{"formula": "Ti2Cr3Si4", "sg": "P21/c", "xc": "r²SCAN", "average volume per atom [Å3/atom]": 13.2}
{"formula": "Ca5Ga6O14", "sg": "Cmc21", "case": "(010) surface, ending in 2 O (out of CaO2) over O, half a plane of Ga, Ca (out of CaO2) and 2 O, from the bulk band edges", "xc": "r²SCAN", "surface EA [eV]": 2.73}
{"formula": "LaRuSi", "sg": "P4/nmm", "xc": "GGA-PBEsol", "electron-phonon resistivity at 300 K [micro-ohm cm]": 42.6}
{"formula": "W(110) on CoSi(001) (FeSi structure)", "xc": "r2SCAN+rVV10", "interfacial cleavage energy [J m⁻²]": 4.84, "interfacial work of adhesion (bounded above by 2γ of the metal) [J m⁻²]": 4.84, "equilibrium wetting angle θeq [deg]": 76, "interfacial distance [angstrom]": 2.01}
{"formula": "BaMoF₅", "sg": "P2₁2₁2₁", "xc": "r2SCAN+U", "Curie–Weiss temperature [K]": -0.66}
{"formula": "La₂Ir₂Pt₂P₃", "sg": "I-4m2", "xc": "r²SCAN", "wavelength of the dip in reflectivity [nm]": 560, "reflectivity at the dip [%]": 38}
{"formula": "PtSi₃P₂", "sg": "P1", "case": "small electron polaron", "xc": "r²SCAN", "remark": "no self-trapped carrier was found", "self-trapping energy EST [eV]": 0.00}
{"formula": "In(101) on MgTiO₃(0001) (ilmenite structure)", "xc": "r2SCAN+rVV10 with HSE06 band edges", "barrier height ΦBn [eV]": 1.78}
{"formula": "Ba₅Te₄Se", "sg": "Immm", "case": "T = 300 K", "xc": "r2SCAN+rVV10", "lattice thermal conductivity κL in the a direction [W m-1 K-1]": 4.7, "κL,b [W m-1 K-1]": 5.0, "c-axis lattice thermal conductivity [W m-1 K-1]": 3.7}
{"formula": "V6GeAs", "sg": "Pm-3", "xc": "r²SCAN", "λ": 0.966, "mean free path le of conduction electrons at 300 K [nm]": 1.629}
{"formula": "Ba₂ScO₃Cl", "sg": "P4/nmm", "xc": "DD-RSH-CAM", "computed band gap [eV]": 6.41}
{"formula": "ZnInAl", "sg": "Pm", "xc": "r²SCAN", "absorption cross section per particle volume (C_abs/V) for a small sphere immersed in water, 400 to 700 nm [μm²/μm³]": 6.2, "absorption cross section per particle volume (C_abs/V) for a small sphere immersed in water, 700 to 1350 nm [μm²/μm³]": 2.3}
{"formula": "Sr8Co8O23", "sg": "I4mm", "case": "neutral Sr vacancy, site 8d at 0.25 0 0, Sr-rich", "xc": "r2SCAN+U", "unrelaxed defect formation energy [eV]": 10.06}
{"formula": "Zr₃Ga₃Al", "sg": "C2/m", "xc": "r²SCAN", "elastic constant C11 [GPa]": 243, "elastic constant C12 [GPa]": 76.3, "elastic constant C13 [GPa]": 50.7, "elastic constant C22 [GPa]": 187, "elastic constant C23 [GPa]": 96.1, "elastic constant C33 [GPa]": 208}
{"formula": "In₃Al₂P₂Sb₃", "sg": "R3m", "case": "+3% uniaxial strain parallel to [1-100]", "xc": "N12", "lowest zone-center optical phonon frequency (negative if imaginary) [cm⁻¹]": 27.43}
{"formula": "Bi2TeO6", "sg": "Cmce", "xc": "r²SCAN", "remark": "has imaginary modes", "most negative phonon frequency [cm⁻¹]": -112, "maximum phonon frequency [cm⁻¹]": 811}